Simulation summary

crystal  space group  method  bulk modulus K [GPa]  lab value
chalcopyrite ZnGeAs2  -  r2SCAN  70  -
Dy2FeN3  Immm  r2SCAN+U  184  -
K2CaP2O7  P21/c  r2SCAN  47  -
Ge7Si3  R3m  GFN1-xTB (tight binding)  73  -
TePBr  P3m1  HSE06+D3(BJ)  38  -
Ag4HfTe4  I-42m  r2SCAN  38  -
SrCa7V6O14  R-3  r2SCAN+U  137  -
Hf3VP4  P3m1  r2SCAN  134  -
Cu6ZnGa  P-6m2  r2SCAN  150  -
Y3GaTe2  Immm  r2SCAN+rVV10  63  -
grattarolaite (Fe3O3(PO4))  -  r2SCAN+U  155  -
Rb2HgF5  C2/c  r2SCAN  30  -
V12AuSi3  Pmmm  r2SCAN  179  -
AlV14N15  R3m  r2SCAN  351  -
CsCl-type TaMo  -  r2SCAN+rVV10  247  -
Na8Cu4Ti3SnO16  P-1  r2SCAN+U  111  -
Mg2ZnMnO4  I-42m  r2SCAN+U  130  -
MgO  -  optB88-vdW  157  bulk modulus = 160.3 GPa (ground-state structure, not zinc-blende)
CdZnS2  I-42d  r2SCAN  69  -
La2Ni3InSi4  P-4m2  r2SCAN  118  -
YRuIn  P-62m  r2SCAN  108  -
Y5Zn2Sb  I4/mcm  r2SCAN  61  -
C9H14CuF3O3S  P-1  r2SCAN+rVV10  13  -
Na2MnF5  P21/c  r2SCAN+U  44  -